Computed values

[r2SCAN+rVV10 with HSE06 band edges] Fm-3m Ni(100) on Fm-3m NaCl(100) (remark: this method failed a lab check: a barrier's change between two metals on one substrate): n-type barrier height = 2.07 eV, p-type barrier height = 4.62 eV
[r2SCAN+rVV10 with HSE06 band edges] Fm-3m NbC(100) on F-43m CdTe(110) (remark: this method failed a lab check: a barrier's change between two metals on one substrate): n-type barrier height = 0.31 eV, p-type barrier height = 0.98 eV
[r2SCAN with HSE06 band edges] Au3In on top of ZnO(000-1) (remark: this method failed its lab check): n-type barrier height = 0.70 eV, p-type barrier height = 1.80 eV
[r2SCAN with HSE06 band edges] HfOs on top of GaN(10-10) (remark: this method failed its lab check): n-type barrier height = 0.60 eV, p-type barrier height = 2.56 eV
[r2SCAN+rVV10 with HSE06 band edges] Y(0001)/ML α-In2Se3 (tetrahedral In down) junction (remark: the sheet didn't stay whole; this method failed a lab check: a barrier's change between two contacts, against spectra): n-type barrier height = 0.334 eV, p-type barrier height = 1.204 eV
[r2SCAN+rVV10 with HSE06 band edges] Cr(110)/BeAl2O4(101) (olivine structure) interface: n-type barrier height = 3.52 eV
[r2SCAN+rVV10 with HSE06 band edges] NbC(100)/ML ZrS2 junction (remark: this method failed a lab check: a barrier's change between two contacts, against spectra): n-type barrier height = 0.304 eV, p-type barrier height = 1.68 eV
[r2SCAN with HSE06 band edges] Sc3Si5 on top of AlGaN2(0001) (remark: this method failed its lab check): n-type barrier height = 1.92 eV, p-type barrier height = 2.27 eV